Simulation summary

V2O5 (C2/m), holes in the valence band by r2SCAN + spin-orbit coupling => maximum PF/τ at 300 K 25 ×10¹⁰ W/(m K² s), maximum PF/τ at 600 K 43 ×10¹⁰ W/(m K² s), maximum PF/τ at 900 K 53 ×10¹⁰ W/(m K² s)
Ba2Nb6O21Te2 (C2/m), electron transport by r2SCAN + spin-orbit coupling => maximum PF/τ at 300 K 23 ×10¹⁰ W/(m K² s), maximum PF/τ at 600 K 42 ×10¹⁰ W/(m K² s), maximum PF/τ at 900 K 55 ×10¹⁰ W/(m K² s)
InGa3O6 (Cm), electrons by HSE06 + spin-orbit coupling => maximum PF/τ at 300 K 2.1 ×10¹⁰ W/(m K² s), maximum PF/τ at 600 K 5.9 ×10¹⁰ W/(m K² s), maximum PF/τ at 900 K 11 ×10¹⁰ W/(m K² s)
1T-TiS2 (P-3m1), electrons by r2SCAN + spin-orbit coupling (remark: The undoped crystal's own electrons and holes change the coefficient by 10 μV/K or more up to 10¹⁹ per cm³ at 300 K, up to 10²⁰ at 600 K and up to 10²¹ at 900 K, and the second set's often at heavier doping and lower temperature too. Those values, of which some even have their sign reversed, hang on the gap, and on giving electrons and holes the same relaxation time. r2SCAN usually makes a gap too narrow. HSE06 gives these bands a gap of 0.57 eV) => maximum PF/τ at 300 K 18 ×10¹⁰ W/(m K² s), maximum PF/τ at 600 K 56 ×10¹⁰ W/(m K² s), maximum PF/τ at 900 K 86 ×10¹⁰ W/(m K² s)